DFT results

At the r2SCAN+D3(BJ) level, C6H12N2O8 [P-1] (remark: doubtful) shows an orientationally averaged effective hole mass (harmonic average) of 3.106 m0.
At the r2SCAN+D3(BJ) level, ScLuCs2Te4 [R-3m] (1 + 1 superlattice) shows an orientationally averaged effective hole mass (harmonic average) of 0.333 m0.
At the r2SCAN+rVV10 level, NbBiPb2O6 [R3] shows an orientationally averaged effective hole mass (harmonic average) of 0.661 m0.
According to TM, TlSbF6 [R-3] (on the lattice of TlUF6) has an orientationally averaged effective hole mass (harmonic average) of 3.637 m0.
According to LAK, SnBrI [Pnma] (remark: doubtful) has an orientationally averaged effective hole mass (harmonic average) of 0.607 m0.
At the GLLB-SC level, CaF2 [Fm-3m] (+3% biaxial strain in the (110) plane, other dimensions held) (remark: doubtful) shows an orientationally averaged effective hole mass (harmonic average) of 1.684 m0.
According to PBEsol+D3(BJ), CdCu2SiS2Se2 [C2] (+0.75% shear strain between [100] and [010]) has an orientationally averaged effective hole mass (harmonic average) of 0.336 m0.
At the GLLB-SC level, C8H6IN [P-1] shows an orientationally averaged effective hole mass (harmonic average) of 2.068 m0.